Computed values

* orthorhombic Cl5 Cu2 Rb2 (Ima2): HSE06 (remark: the magnetic order is undecided) maximum local magnetic moment 0.49 Bohr magnetons, magnetic polarization J 0.02 T, energy of the lowest non-ferromagnetic order relative to the ferromagnetic state 17 meV per magnetic atom
* monoclinic NH4Cu2F5·NH3 (Cc): r2SCAN+rVV10 mean atomic volume 9 Å^3/atom
* AgMg(110)/CoSi(110): r2SCAN+rVV10 work of separation 2.18 J/m², Wad (capped at 2γ_metal) 2.18 J/m², θc 0 deg, interfacial separation 1.74 Å
* Rb2Ba5MgFe4W2O19 (P63mc): r2SCANh E_form -2.5 eV per atom
* F-43m ZnSe(110) on P4/nmm BiOCl(001), fit 2: r2SCAN+rVV10 work of separation 0.253 J/m², minimum interfacial distance 2.85 Å, interface dipole Δ 0.343 eV
* cubic Ga3 Rh1 Sc1 (Pm-3m): r2SCAN absorptive part of the interband relative permittivity at 0.5 eV 83, absorptive part of the interband relative permittivity at 0.75 eV 37, absorptive part of the interband relative permittivity at 1 eV 26, absorptive part of the interband relative permittivity at 1.25 eV 24, absorptive part of the interband relative permittivity at 1.5 eV 23, absorptive part of the interband relative permittivity at 2 eV 22
* α-NSe, external pressure of 0.5 GPa: rVV10 computed minimum direct energy gap 1.547 eV
* rhombohedral Al3 La2 Mg1 (R-3m): r2SCAN absorptive part of the interband relative permittivity at 0.5 eV 55, absorptive part of the interband relative permittivity at 0.75 eV 49, absorptive part of the interband relative permittivity at 1 eV 52, absorptive part of the interband relative permittivity at 1.25 eV 44, absorptive part of the interband relative permittivity at 1.5 eV 28, absorptive part of the interband relative permittivity at 2 eV 29
* F-43m SiC(110) on Ama2 Sr2SnS4(100): r2SCAN+rVV10 with HSE06 band edges valence-band edge of the film above that of the substrate 1.17 eV, conduction-band edge of the film above that of the substrate -0.196 eV
* tetragonal ordered Cd0.5Zn0.5Se (I-42d), zinc antisite on the cadmium site (Zn_{Cd}), growth conditions most conducive to defect formation: r2SCAN+rVV10 with HSE06 band edges defect formation energy E^f for a mid-gap Fermi level 0.07 eV
* cubic Al1 Ca1 Ni4 (F-43m), lattice fixed to that of CaMgNi4: PBEsol (remark: without LO-TO splitting) highest optical phonon frequency at Γ 308 1/cm
* rhombohedral F6 K4 Mg1 (R-3c): r2SCAN electron effective mass m* 0.60 m_0
* tetragonal BaTe3(101)/β-Ba2TiO4(001) junction: r2SCAN+rVV10 work of separation 0.63 J/m², minimum interfacial distance 2.51 Å, interface dipole Δ 1.82 eV
* monoclinic Ag1 Pd4 Pt3 (C2/m): r2SCAN computed band gap Eg 0.0 eV
* interface between IrPt and a-SiO2: r2SCAN with HSE06 band edges (remark: a learned potential made the glass; doubtful) p-type Schottky barrier height 4.20 eV
* orthorhombic potassium strontium orthovanadate (Pnma): r2SCAN E_form -2.9 eV per atom
* cubic Pb1 Se4 Zn3 (P-43m), lattice fixed to that of PbZn3S4: optB88-vdW (remark: doubtful: the pseudopotential, basis or grid may have caused an error) wavenumber of the lowest-lying optical phonon at the Brillouin zone centre (negative if imaginary) -167.4 1/cm
* monoclinic In2 Li2 S6 Si1 (Cc): r2SCAN+D3 E_form -1.1 eV per atom
* Ag4TeS7 (P1), +3.6% biaxial strain in the (001) plane: r2SCAN static εr 12
* tetragonal Ga2 Rh1 Sc3 (P4/mmm): r2SCAN reflectivity for light of wavelength 450 nm 51 %, reflectivity for light of wavelength 550 nm 54 %, reflectivity for light of wavelength 633 nm 58 %, reflectivity for light of wavelength 650 nm 58 %
* vlodavetsite (Ca2Al(SO4)2ClF2·4H2O): HSE06 computed smallest direct gap 7.30 eV, computed band gap with SOC 7.23 eV
* orthorhombic Al1 Cu1 Ga2 Ir2 Zr3 (Amm2): r2SCAN absorptive part of the interband relative permittivity at 3 eV 16, absorptive part of the interband relative permittivity at 5 eV 12
* cubic H6 Li2 Ni1 (Fm-3m): r2SCAN electron effective mass m* 0.47 m_0
* FeAu2Cu (P4/mmm): PBEsol wavenumber of the lowest-lying optical phonon at the Brillouin zone centre (negative if imaginary) 73.96 1/cm